[r2SCAN] LiFe2F6 (P4_2/mnm, no. 136): total spin moment per formula unit = 0.00 μB
[PBEsol] Fe3Ge (Pm-3m): total spin moment per formula unit = 6.26 μB
[r2SCAN] LiOsMoO6 (P-42_1m, no. 113): total spin moment per formula unit = 0.00 μB
[PBEsol] Er2BiTe (R-3m, no. 166) (remark: another spin order may be lower): total spin moment per formula unit = 4.99 μB
[PBE] NbMoC2 (R-3m, no. 166): total spin moment per formula unit = 0.00 μB
[PBEsol] Ba2RuAlO6 (Fm-3m) (remark: not the ground state): total spin moment per formula unit = 2.82 μB
[r2SCAN] WSiO5 (P4/n, no. 85): total spin moment per formula unit = 0.00 μB
[AM05] MoCo4Pt (F-43m, no. 216) (remark: doubtful): total spin moment per formula unit = 4.31 μB
[r2SCAN] AgPt5Se8 (F-43m, no. 216): total spin moment per formula unit = 0.00 μB
[r2SCAN] SrLa3 (P4/mmm): total spin moment per formula unit = 0.00 μB
[r2SCAN] GdMgIn (P-62m, no. 189): total spin moment per formula unit = 0.00 μB
[r2SCAN] YCo2H4 (I4_1/a, no. 88): total spin moment per formula unit = 1.39 μB
[r2SCAN] VCrO2F2 (C2/c, no. 15) (remark: another spin order may be lower): total spin moment per formula unit = 5.00 μB
[r2SCAN] Ag3SCl (Pm-3m): total spin moment per formula unit = 0.00 μB
[HSE06] RbScO2 (P6_3/mmc, no. 194): total spin moment per formula unit = 0.00 μB
[r2SCAN+rVV10] YBi2SbTe6 (P2_1/c, no. 14): total spin moment per formula unit = 0.00 μB
[PBEsol] Heusler Co2FeGe (Fm-3m, no. 225): total spin moment per formula unit = 5.37 μB
[PBE+D3(BJ)] WTiS2Te2 (P-6m2, no. 187): total spin moment per formula unit = 0.35 μB
[r2SCAN+D4] HfRh (Pm-3m): total spin moment per formula unit = 0.00 μB
[WC] MnFe4Pt3Ni4 (Pmmm, no. 47) (remark: another spin order may be lower): total spin moment per formula unit = 18.42 μB
[r2SCAN] Mg2ScNbO6 (R3, no. 146): total spin moment per formula unit = 0.00 μB
[MGGAC] Pu4SbP3 (Pm-3m, no. 221) (remark: another spin order may be lower): total spin moment per formula unit = 19.59 μB
[r2SCAN+rVV10] Ca4CrSe5 (C2/m): total spin moment per formula unit = 0.00 μB
[r2SCAN] Hf31C16N16 (R3m): total spin moment per formula unit = 0.00 μB
[r2SCAN] Sr3MgGeN4 (Pnna, no. 52): total spin moment per formula unit = 0.00 μB
[r2SCANh] Li2Zn3GeP4 (P-42m, no. 111): total spin moment per formula unit = 0.00 μB
[r2SCAN] ScFe6In2Sn4 (P6/mmm, no. 191) (remark: the magnetic order is undecided): total spin moment per formula unit = 0.00 μB
[HSE06] Fe9Ge (C2/m, no. 12): total spin moment per formula unit = 25.53 μB
[r2SCAN+U] GdMoO4 (I41/amd): total spin moment per formula unit = 0.00 μB
[r2SCAN] Sc5Bi3 (Pnma, no. 62) (remark: the magnetic order is undecided): total spin moment per formula unit = 1.41 μB
[r2SCANh] monoclinic LaTaO4 (P21/c): total spin moment per formula unit = 0.00 μB
[r2SCAN] TlAgI2 (I4/mcm, no. 140): total spin moment per formula unit = 0.00 μB